Simulation summary

AgAuNi2 (P2/m) by DFT (r2SCAN) -> net magnetic moment μ 0.35 μ_B/atom
HoNiGe3 (Cmmm) by DFT (r2SCAN) (remark: 4f moments left out) -> net magnetic moment μ 0.00 μ_B/atom
nickel orthosilicate spinel, +1.6% biaxial (110) strain at constant perpendicular cell length by optB88-vdW -> net magnetic moment μ 0.57 μ_B/atom
Br2Ca3Cl6Mn (C2/m) by r²SCAN+U+rVV10 -> net magnetic moment μ 0.42 μ_B/atom
Ni2PSb (Pmmn) by r²SCAN+rVV10 -> net magnetic moment μ 0.00 μ_B/atom
Fe10LaY (Pmmm) by DFT (r2SCAN) -> net magnetic moment μ 2.05 μ_B/atom
O12V6W (R-3) by PBEsol+U -> net magnetic moment μ 0.63 μ_B/atom
O5OsP (C2/c) by DFT (r2SCAN) -> net magnetic moment μ 0.00 μ_B/atom